DFT results

r²SCAN predicts that a neutral indium monovacancy (V$_{In}$) in In$_2$Pd in I4/mcm, no. 140 (24-atom simulation cell, In-rich chemical potentials) has a defect formation energy of 1.09 eV.

DFT-LDA gives a neutral tin monovacancy (V$_{Sn}$) in SnGa$_2$Ti$_5$ in Fmmm, no. 69 (vs. pure elements, 32 atoms/cell) (remark: doubtful: it includes the strain energy of another functional's geometry) a defect formation energy of 3.97 eV.

GAM predicts that a neutral titanium monovacancy (V$_{Ti}$) in TiCs$_2$Br$_5$I in I4mm, no. 107 (vs. pure elements, 36 atoms/cell) has a defect formation energy of 4.87 eV.

r2SCAN+rVV10 gives a neutral rubidium monovacancy (V$_{Rb}$) in Mo$_3$RbTe$_3$ in P6$_3$/m, no. 176 (Rb-rich limit) a defect formation energy of 2.21 eV.

GGA-PBEsol predicts that a neutral Ge vacancy in Hf2SnGeO8 in Pmmm (48-atom cell, from the pure elements) has a defect formation energy of 10.41 eV.

HSE predicts that a neutral tungsten monovacancy (v$_{W}$) (site 2 of 2) in W$_4$VSi$_{10}$ in Fmmm, no. 69 (vs. pure elements, 45 atoms/cell) (remark: doubtful: it includes the strain energy of another functional's geometry) has a defect formation energy of 4.04 eV.

r²SCAN predicts that a neutral zinc monovacancy (V$_{Zn}$) in Zn$_3$Cu$_9$Ca$_2$ in C222, no. 21 (2d position, fractional coordinates 0, 0, 0.5, Zn-rich chemical potential) has a defect formation energy of 1.67 eV.

r²SCAN predicts that a neutral aluminum monovacancy (V$_{Al}$) (site 1 of 3) in Al$_3$Ga$_3$PAs$_5$ in Pm, no. 6 (vs. pure elements, 24 atoms/cell) (remark: doubtful) has a defect formation energy of 4.12 eV.

r2SCAN+D3(BJ)-ATM gives a neutral hydrogen interstitial defect (H$_{i}$) in ZrCuBr$_6$ in C2, no. 5 (vs. pure elements, 32 atoms/cell) (remark: doubtful: it includes the strain energy of another functional's geometry) a defect formation energy of 0.02 eV.

HSE predicts that a neutral calcium monovacancy (V$_{Ca}$) (next to 7 Au, 1 Ca and 6 Sn) in Sn$_2$Au$_3$Ca$_2$ in C2/m, no. 12 (vs. pure elements, 42 atoms/cell) (remark: doubtful: it includes the strain energy of another functional's geometry) has a defect formation energy of 2.55 eV.

r²SCAN gives a neutral carbon interstitial defect (C$_{i}$) in AuPd$_2$Ca$_3$ in Cmmm, no. 65 (vs. pure elements, 24 atoms/cell) a defect formation energy of 1.85 eV.

PET-MAD-S 1.6 (machine-learned potential) gives a neutral iridium monovacancy (V$_{Ir}$) in IrTi$_2$ in I4/mmm, no. 139 (27-atom simulation cell, Ir-rich chemical potentials) a defect formation energy of 2.66 eV.

rVV10 predicts that a neutral scandium monovacancy (V$_{Sc}$) (next to 3 Se and 3 Te) in ScSbSe$_2$Te in P1, no. 1 (vs. pure elements, 30 atoms/cell) has a defect formation energy of 4.13 eV.

r2SCAN+D3(BJ) predicts that a neutral germanium monovacancy (V$_{Ge}$) (site 1 of 3) in SnGe$_3$C$_2$ in P3m1, no. 156 (vs. pure elements, 24 atoms/cell) (remark: doubtful: it includes the strain energy of another functional's geometry) has a defect formation energy of 0.71 eV.

GGA-PBEsol gives a neutral aluminum monovacancy (V$_{Al}$) (site 5 of 6) in Al$_2$O$_3$ (aluminum oxide) in Pm, no. 6 (30-atom simulation cell, Al-rich chemical potentials) a defect formation energy of 11.63 eV.

GGA-PBEsol predicts that a neutral iron monovacancy (V$_{Fe}$) in FeAsO$_4$ (ferric arsenate) in C2, no. 5 (vs. pure elements, 24 atoms/cell) (remark: doubtful) has a defect formation energy of 6.94 eV.